DFT-r2SCAN run on TiGeO4 (Cmmm), at 300 K finished: ω at 50% κph accumulation = 133 cm^-1, ω at 90% κph accumulation = 328 cm^-1
r2SCAN+rVV10 run on CsPdHCl6 (P-1) finished: avg. Bader vol. (Cs) = 36.4 Å³, avg. Bader vol. (Pd) = 12.6 Å³, avg. Bader vol. (H) = 2.4 Å³, avg. Bader vol. (Cl) = 28.4 Å³
DFT-r2SCAN run on Ir2 Sn2 Y1 (P4/nmm, no. 129) finished: Drude plasma frequency = 3.69 eV, rms electron group velocity at EF = 4.60 ×10⁵ m/s, figure of merit ρ0λ = 18.2 ×10⁻¹⁶ Ω m², ωp,min = 2.43 eV, maximum plasma energy ħω_p = 4.17 eV, resistivity × MFP along the best axis = 14.4 ×10⁻¹⁶ Ω m²
DFT-r2SCAN run on Ce2 Ir3 Rh1 Si4 (P4̄m2, no. 115) finished: net magnetic moment μ = 0.00 μB/atom